DFT results

DFT-r2SCAN gives RaPa4O10 [I4/mmm] a net spin moment (with spin-orbit coupling) of 0.10 μB per formula unit.
DFT-r2SCAN gives NiRu [P4/mmm] a lowest optical phonon at the zone centre (negative if imaginary) of 182.9 cm⁻¹.